Q: What does DFT (PBEsol) give for Ba₈Mg₂InSn (space group I4/mmm)?
A: The unit cell volume is 1084 Å³ and the number of atoms in the cell is 24.

Q: What does PET-OMAD-S (machine-learned potential) give for Mg₃Sb (space group Pm-3m)?
A: The unit cell volume (4 atoms) is 89.68 Å³ and the volume per atom is 22.42 Å³.